Simulation summary

With r2SCAN, we obtain for ZnCu2Ni2 in C2/m a C11 of 266 GPa, a C12 of 155 GPa, a C13 of 112 GPa, a C22 of 226 GPa, a C23 of 153 GPa and a C33 of 271 GPa.
Calculations on InAu in P6_3/mmc with r2SCAN yield a modulus of rigidity (G) of 11 GPa and an elastic modulus of 32 GPa.
Calculations on SnAgCu6 in P-6m2 with r2SCAN yield a mean Bader effective charge Q_B of Cu of -0.01 e, a mean Bader effective charge Q_B of Ag of -0.17 e and a mean Bader effective charge Q_B of Sn of 0.24 e.
Calculations on TaCaN2 in R-3m with r2SCAN yield a modulus of rigidity (G) of 158 GPa and an elastic modulus of 380 GPa.
With r2SCAN with HSE06 band edges, we obtain for the La_{Ba} defect in BT2 (BaTi2O5) in Pnma (remark: further charges may be stable) a full width at half maximum of the emission band at room temperature for hole capture at charge 0 of 0.60 eV.
With r2SCAN+rVV10, we obtain for C13H10CuN2O4 in P2_1 an in-plane electron effective mass of 7.3 m0, a m*_DOS (electrons) of 7.9 m0, an effective DOS N_c (T = 300 K) of 5.6e+20 cm^-3, an E(next same-spin CB) − E(lowest CB) of 0.00 eV, an energy offset to the CBM of the other spin channel of 1.57 eV and a hole effective mass m_h* of 21 m0.
With r2SCAN+rVV10 shifted to the HSE06 gap, we obtain for NbCoCs2S4 in P-1 a refractive index at 589 nm approximately along c* of 2.08, a refractive index at 589 nm in a direction 22° from the a axis of 2.12 and a refractive index at 589 nm in a direction 40° from the b axis of 2.50.
With HSE06, we obtain for AgSeS2O8 in C2/m a highest Se on-site moment magnitude within atom-centered spheres of 0.35 Bohr magnetons.
With PBEsol, we obtain for a (110)-oriented surface of LaMg8 in I4/mmm (20.3 Å thick film) a workfunction of 3.4 eV.
With r2SCAN+U, we obtain for V2TiLi2O6 in P-1 a VB1–VB2 splitting in the spin channel of the VBM of 0.01 eV.
Calculations on Al4ZnO7 in C2/c with r2SCAN yield an electric field gradient V_zz at Zn of 8.43 ×10²¹ V/m², an EFG asymmetry (Zn) of 0.50, a Zn NQCC (absolute value) of 24.9 MHz and a highest nuclear quadrupole resonance frequency of zinc of 7.15 MHz.
With r2SCAN+rVV10 and r2SCAN, we obtain for Ca4GeSe5 in I4 (remark: signs depend on the cell's orientation) a d14 of 6.5 pC/N, a d15 of -19.4 pC/N, a d31 of -1.3 pC/N and a d33 of -1.2 pC/N.
With r2SCAN, we obtain for Sr2RhSi3 in Fmmm a C11 of 150 GPa, a C12 of 25.9 GPa, a C13 of 66.5 GPa, a C22 of 102 GPa, a C23 of 24.9 GPa and a C33 of 155 GPa.
Calculations on NaFeGe2O6 in C2/c with r2SCAN+U yield a hole mass along the b-axis of 4.9 m0, a hole eff. mass (12° from a) of 6.2 m0 and a hole effective mass at 12° from the normal to the ab plane of 9.9 m0.
Calculations on Fr3Sb2Cl9 in P-3m1 with HSE06 yield a calculated minimum vertical gap between the valence and conduction bands of 3.05 eV, a calculated fundamental gap including spin–orbit effects of 2.67 eV and a calculated minimum direct band gap with spin-orbit coupling of 2.84 eV.
With PET-OMAD-S (machine-learned potential), we obtain for chalcopyrite magnesium germanium diarsenide an average volume per atom of 25 Å³/atom.
With r2SCAN+rVV10, we obtain for SnCa2S in R-3m a modulus of rigidity (G) of 30.1 GPa, an elastic modulus of 74.7 GPa, a transverse contraction ratio of 0.24, a calculated density of 3.58 g/cm³, a bulk modulus B of 47.7 GPa and an elastic anisotropy index Aᵁ of 1.4.
With r2SCAN+rVV10, we obtain for P63/mmc Ti(10-11) on P-1 Te3SeO8(001) a shortest film–substrate distance of 1.85 Å and an interfacial dipole of 0.203 eV.
With r2SCAN, we obtain for Pd4Ca in I4/m an ε″ (interband, 0.5 eV) of 52, an ε″ (interband, 0.75 eV) of 44, an ε″ (interband, 1 eV) of 40, an ε″ (interband, 1.25 eV) of 34, an ε″ (interband, 1.5 eV) of 27 and an ε″ (interband, 2 eV) of 18.
With HSE06, we obtain for Cr5P4O16 in P-1 a calculated VBM–CBM gap of 2.8 eV.
Calculations on Ti2V4Au3C3 in C2/c with r2SCAN yield an average atomic basin volume of titanium from Bader analysis of 9.0 Å³, an average atomic basin volume of vanadium from Bader analysis of 9.3 Å³, an average atomic basin volume of gold from Bader analysis of 21.6 Å³ and an average atomic basin volume of carbon from Bader analysis of 11.4 Å³.
Calculations on the (101) surface of YNb2Ga4 in I4/mmm with RPBE (remark: on (101), next to Ga, Nb and Y) yield a RPBE activation energy for N2 dissociation from the gas phase of 1.45 eV, a RPBE activation energy for N2* dissociation of 1.94 eV, a RPBE transition-state energy for N2 dissociation of 1.45 eV and a final-state energy E_FS for N2 dissociation (adjacent fragments, RPBE) of -0.32 eV.
With r2SCAN, we obtain for NiLa2N3 in Immm a formation energy of -1.0 eV per atom.
With r2SCAN, we obtain for AgPt2Pd4 in R-3m a Pt local moment of 0.29 Bohr magnetons.